Calculated properties

Calculations on AlIr2Ti (Fm-3m, No. 225) with r2SCAN (remark: doubtful: the cell is unstable against strain in DFT) yield a C11 of 20.94 GPa, a C12 of 353.8 GPa and a C44 of 114.9 GPa.